Calculated properties

Within r²SCAN+rVV10 shifted to the HSE06 gap, C6S4I4 (space group P-1, #2) is found to have a calculated onset above band gap of 0.17 eV, an onset of direct absorption at 10 per μm of 2.58 eV, a direct absorption at 589 nm of 0.64 per μm and an efficiency of an ideal solar cell 0.5 μm thick by direct absorption of 16.7 %. Rb3NaRu2O8 (space group P-3m1, #164) was studied in r²SCAN and HSE06, where its strongest infrared line equals 771 cm-1, its strongest infrared line's intensity equals 2053 km/mol, its total infrared intensity equals 4807 km/mol and its highest polar longitudinal frequency equals 890 cm-1. SnTaNbO6 (space group P-31c, #163) was studied in r²SCAN, where its electrons per atom (filled shells, Sn 5s) equals 1.9, its band centre from the valence band top (filled shells, Sn 5s) equals -4.44 eV, its electrons per atom (filled shells, Sn 5p) equals 0.8, its band centre from the valence band top (filled shells, Sn 5p) equals -5.09 eV, its electrons per atom (filled shells, Ta 5d) equals 2.3 and its band centre from the valence band top (filled shells, Ta 5d) equals -5.65 eV. 1:2 ordered perovskite Ba3CoNb2O9 (at 300 K) was studied in r²SCAN+U, where its frequency below which heat is carried in 100 nm grains (50%) equals 90 cm-1 and its frequency below which heat is carried in 100 nm grains (90%) equals 314 cm-1. Within r²SCAN+U, CaV(BO3)2 (space group P-1, #2) is found to have a magnetisation of 0.11 T. Within r²SCAN, Zr3Cu2Zn3 (space group P-62m, #189) is found to have a permittivity at 633 nm (ε1) of -4.0 and a permittivity at 633 nm (ε2) of 20. Within HSE, interstitial N (N_{i}) diffusion in ordered crystalline InGaZnO4 (space group P2/m, #10) (triply positive) is found to have a migration barrier (along [0 1 0]) of 1.10 eV. Y3MgAlS7 (space group P6_3, #173) (at 600 K) was studied in r²SCAN, where its lattice thermal conductivity within one 100 nm grain (a) equals 0.84 W/(m K), its lattice thermal conductivity within one 100 nm grain (b) equals 0.84 W/(m K) and its lattice thermal conductivity within one 100 nm grain (c) equals 1.3 W/(m K). Bi3InO6 (space group Ia-3, #206) was studied in r²SCAN+rVV10, where its volume equals 16.0 Å³/atom. Cd2ZnS3 (space group Imm2, #44) was studied in r²SCAN, where its electron effective mass equals 0.18 m_e. The (0 1 0) facet of Cu2CdSiTe3Se (space group Cm, #8) was studied in r²SCAN (remark: on (010), next to Cd, Cu and Te), where its energy of H2's fragments side by side in r2SCAN equals 0.29 eV. Within r²SCAN, RbAs4F13 (space group I-4, #82) is found to have an electrons per atom (filled shells, F 2p) of 5.6 and a band centre from the valence band top (filled shells, F 2p) of -3.19 eV. Within r²SCAN+rVV10, a neutral Mo vacancy in WMoSe4 (space group P-6m2) (Mo-rich) is found to have a formation energy of 6.09 eV. BaSc2Sn2O (space group P4/mmm, #123) was studied in r²SCAN, where its states at Fermi level with spin-orbit coupling equals 0.31 per eV per atom. La2Ni15Rh2 (space group R-3m, #166) was studied in r²SCAN, where its volume equals 13.1 Å³/atom. vacancy-ordered double perovskite Rb2TeCl6 was studied in r²SCAN+rVV10, where its rms displacement along one axis at 298 K (Rb) equals 0.202 Å, its rms displacement along one axis at 298 K (Te) equals 0.143 Å and its rms displacement along one axis at 298 K (Cl) equals 0.206 Å.